compound & space group & case & theory & remark & result \\
\hline
SnFeMn$_2$O$_6$ & P1 & - & r2SCAN+U & - & net magnetic moment 0.40 μB/atom \\
LaCo$_{4}$Ga$_{8}$ & I4/mmm, #139 & - & r2SCAN with spin–orbit coupling & - & spin magnetisation 0.32 T \\
Sc$_{3}$Zr & P6$_{3}$/mmc, #194 & - & r2SCAN meta-GGA & - & absorption of a small sphere in water (400 to 700 nm) 15 μm²/μm³; absorption of a small sphere in water (700 to 1350 nm) 5.2 μm²/μm³ \\
Ga2Si2O7 & P21/c & - & r2SCAN+rVV10 & - & formation energy -2.60 eV/atom \\
TbYCr$_{2}$O$_{8}$ & F222, #22 & - & HSE06 hybrid DFT & 4f levels left out & calculated least direct gap 2.30 eV \\
SrLa$_{3}$Mg$_{4}$ & I4$_{1}$/amd, #141 & - & r2SCAN meta-GGA & - & volume 32.7 Å³/atom \\
Y3Sc2Al3 & Immm & - & r2SCAN meta-GGA & - & bulk modulus 64 GPa \\
(100) EuCuOSe surface & P4/nmm, #129 & 5.9 Å film & BEEF-vdW & doubtful: it includes the strain energy of another functional's geometry & surface energy 0.69 J/m2 \\
Ti$_{2}$OTe$_{2}$ & I4/mmm, #139 & - & r2SCAN+D4 & - & calculated band gap 0.20 eV \\
film of NiO(100) (Fm$\bar{3}$m) on InGaP$_{2}$(001) (P$\bar{4}$m2) [zincblende (100)] & - & - & r2SCAN+rVV10 with HSE06 band edges & - & valence offset (film less substrate) -1.31 eV; conduction offset (film less substrate) 1.54 eV \\
Mo$_{4}$GaTe$_{4}$Se$_{4}$ & F$\bar{4}$3m, #216 & - & DFT-LDA & doubtful: the smearing may have much effect on the result & net magnetic moment 0.00 μB/atom \\
half-Heusler TiPtGe & - & self-localized electron & r2SCAN meta-GGA & no self-trapped carrier was found & trapping energy 0.00 eV \\
Pb$_{2}$VO(PO$_{4}$)$_{2}$ & P2$_{1}$/c, #14 & - & r2SCAN+U & - & electron mass (along b) 9.0 m_e \\
NaNpO$_{2}$(OH)$_{2}$ & P2$_{1}$2$_{1}$2$_{1}$, #19 & - & r2SCAN+U & - & site moments (Np) 1.63 μB \\
Ru2PtGa3 & Cmmm & (010) surface, 12.7 Å film & WC & - & density of states within about 0.2 eV of the Fermi level 0.455 states/eV per atom \\
NbHf$_{5}$C$_{6}$ & P$\bar{3}$m1, #164 & - & DFT-LDA & doubtful: it includes the strain energy of another functional's geometry & formation energy -1.01 eV/atom \\